{"compound": "AuInO2", "space_group": "R-3m", "method": "r²SCAN", "mean phonon frequency [cm-1]": 291, "Debye temperature of the mean phonon frequency [K]": 557, "widest phonon gap [cm-1]": 59, "zero point energy [meV/atom]": 54.0, "isochoric specific heat at 298 K [J/(g K)]": 0.237}